Calculated properties

## RhPt2Bi4 [C2/m]
r2SCAN results
unit cell volume: 339.4 Å³
number of formula units Z: 2

## Y2Ni2Ga7Ge [I4mm]
r2SCAN results
unit cell volume (Z = 2): 414.7 Å³

## Cs2AgI [R3m]
MACE-MPA-0 (machine-learned potential) results
unit cell volume (hexagonal axes): 708.8 Å³
number of formula units Z: 3

## Na2Cd2TeO6 [C2/m]
r2SCAN+rVV10 results
unit cell volume (22 atoms): 294.8 Å³

## YCo3 [Pmmn]
r2SCAN results
unit cell volume (Z = 2): 131.0 Å³
volume per atom: 16.38 Å³

## chalcopyrite silver gallium telluride
r2SCAN results
remark: doubtful
unit cell volume (Z = 4): 490.5 Å³
volume per atom: 30.66 Å³

## ordered Ba0.25Sr0.75TiO3 [Amm2]
rigid-ion Morse (force field) results
unit cell volume: 490.5 Å³
number of atoms in the cell: 40

## weberite-type Y3TaO7 [C2221]
r2SCAN results
unit cell volume: 585.2 Å³
number of formula units Z: 4

## CoTi [Pm-3m]
PBE results
unit cell volume: 26.19 Å³
number of formula units Z: 1

## Ba2MgSbAs [Cmc21]
r2SCAN+rVV10 results
unit cell volume (Z = 4): 696.0 Å³
volume per atom: 34.80 Å³

## K2WF6 [P-62m]
PBEsol results
unit cell volume (Z = 1): 121.0 Å³

## HfTaSe4 [C2/m]
r2SCAN+rVV10 results
unit cell volume (Z = 2): 282.4 Å³

## Nb4CSb2P [P-3m1]
PET-OMat-S (machine-learned potential) results
unit cell volume: 140.9 Å³
number of atoms in the cell: 8

## aluminum antimonide
PBEsol results
unit cell volume: 233.2 Å³
number of formula units Z: 4

## ZnIn3S4 [P3m1]
r2SCAN+rVV10 results
unit cell volume (8 atoms): 200.6 Å³

## PdAs2O6 [P-31m]
r2SCAN results
unit cell volume: 95.22 Å³
number of formula units Z: 1
volume per atom: 10.58 Å³

## ScCu2InO4 [C2/m]
PBE+U results
unit cell volume (16 atoms): 222.1 Å³

## chalcopyrite AgAlS2 [I-42d]
r2SCAN+D3(BJ) results
unit cell volume (16 atoms): 334.2 Å³
volume per atom: 20.89 Å³

## empressite (AgTe)
PBE results
unit cell volume (Z = 16): 875.2 Å³

## Zn3HfTaN5 [P21]
r2SCAN results
unit cell volume: 257.6 Å³
number of formula units Z: 2

## TaVO4 [Cmmm]
CHGNet 0.3.0 (machine-learned potential) results
unit cell volume: 138.6 Å³
number of atoms in the cell: 12
volume per atom: 11.55 Å³

## β-Mg2P2O7 [C2/m]
r2SCAN results
unit cell volume: 234.5 Å³
number of formula units Z: 2

## LiCdPTe4 [I-4]
optB88-vdW results
unit cell volume: 471.4 Å³
number of formula units Z: 2

## C5N4 [R3c]
PET-OMat-S+D3(BJ) (machine-learned potential) results
unit cell volume (hexagonal axes): 786.9 Å³
number of atoms in the cell: 54

## Sr2MnPtO6 [P4/mmm]
PBE results
unit cell volume: 123.2 Å³
number of formula units Z: 1

## K2PbSnCl6 [P4/mmm]
PBE results
unit cell volume (Z = 1): 356.6 Å³

## zinc-blende gallium nitride
PBE results
unit cell volume (8 atoms): 94.14 Å³
volume per atom: 11.77 Å³

## Ir2CuAl [Fm-3m]
HISS results
unit cell volume: 207.8 Å³
number of atoms in the cell: 16

## YPuBr5 [P21/m]
r2SCAN+rVV10 results
unit cell volume (Z = 2): 417.9 Å³

## Ti3SiB [Cmcm]
SevenNet-l3i5 (machine-learned potential) results
unit cell volume: 285.0 Å³
number of formula units Z: 4

## La2GeTe [R-3m]
r2SCAN+rVV10 results
unit cell volume (hexagonal axes, Z = 3): 390.6 Å³
volume per atom: 32.55 Å³

## Mg6Y2Zr [P6/mmm]
r2SCAN results
unit cell volume: 223.0 Å³
number of atoms in the cell: 9
volume per atom: 24.78 Å³